Computed values

1. wurtzite SeZn (#186), Bi at the Se position (Bi_Se): r2SCAN, against HSE06's band edges defect donor level below the conduction band edge 1.83 eV, defect acceptor level above the valence band edge 1.24 eV, ionisation energy of the defect's deepest level with respect to the closer band edge 1.22 eV
2. Be2P4SiSn (#82), Ni interstitial defect (Ni_i): r2SCAN, against HSE06's band edges defect donor level below the conduction band edge 1.45 eV, ionisation energy of the defect's deepest level with respect to the closer band edge 0.19 eV